First-principles data

When the scandium indium nitride ScInN<sub>2</sub> (#115) (+2% (001) biaxial strain, out-of-plane dimension fixed) is calculated with DFT (LDA), the E<sub>strain</sub> is 11.44 meV atom⁻¹ and the average in-plane stress (σ<sub>xx</sub> + σ<sub>yy</sub>)/2 (tensile > 0) is 6.054 GPa. We ran r2SCAN+rVV10 on KMn<sub>2</sub>PS (#107) and found that its magnetic moment is 0.00 μB per atom. When the manganese ruthenium phosphide MnRuP (#129) is calculated with r2SCAN+rVV10, the crystal density is 7.19 g/cm³, the energy relative to competing phases is 97 meV atom⁻¹, the E<sub>coh</sub> is 5.14 eV/atom and the N(E<sub>F</sub>) is 0.43 per eV per atom. When a sheet of GaTe (R3m) (2 layers) is calculated with PBE+D3(BJ), the cleavage energy E<sub>cl</sub> is 0.33 J/m². We ran the study of a defect (r2SCAN+rVV10, against HSE06's band edges) on H<sub>i</sub> in indium hafnium iodide In<sub>2</sub>HfI<sub>6</sub> (#14) and found that its energy of formation of the defect with the Fermi energy at the gap centre, in the growth limit that favours it is 1.65 eV. We ran r2SCAN+rVV10 on Ca2Zn2Br (P63/mmc) and found that its current spin polarization P (majority minus minority) is 0.0 %, its rms Fermi velocity is 5.76 10⁵ m/s, its ω<sub>p</sub>,min over all directions is 0.53 eV, its resistivity–MFP product is 23.1 10⁻¹⁶ Ω m², its best-axis ρλ product is 15.7 10⁻¹⁶ Ω m² and its resistivity–mean free path product along the least favorable axis is 486.5 10⁻¹⁶ Ω m². We ran PBE linear response on tetragonal Pt<sub>2</sub>MnGa (transition: Curie) and found that its Weiss temperature from linear-response exchange parameters is 506 K and its magnon bandwidth from linear-response theory is 109 meV. We ran DFT-r2SCAN on Rb2Be2Si2O7 (Pnn2) and found that its magnetic moment is 0.00 μB per atom. When the europium aluminum boride EuAl<sub>3</sub>B (#221) is calculated with DFT-r2SCAN, the volume per atom is 17.9 Å^3/atom. When HfTiCCl<sub>2</sub> (#164) is calculated with r2SCAN+rVV10, the α<sub>sol</sub> (flat surface) is 53 %, the LSPR quality factor −ε′/ε″ (λ = 633 nm) is 0.00, the optical reflectivity at a wavelength of 633 nm is 47 % and the polarised reflectance contrast ΔR at 633 nm is 14 points. When the zinc indium zirconium sulfide ZnIn<sub>2</sub>ZrS<sub>5</sub> (#156) is calculated with r2SCAN+rVV10, the formation energy from the elements is -1.06 eV/atom. When Ru<sub>2</sub>GeSi (#123) is calculated with DFT-PBEsol, the ρλ figure of merit for c-axis transport is 17.89 10⁻¹⁶ Ω m², the Voigt-Reuss-Hill Poisson ratio ν<sub>VRH</sub> is 0.323, the longitudinal sound speed in the polycrystalline material is 6.361 km s⁻¹, the transverse elastic wave velocity in the polycrystal is 3.253 km s⁻¹, the θ<sub>D</sub>^el is 462.5 K and the mean carrier speed at the Fermi energy is 8.493 10⁵ m/s.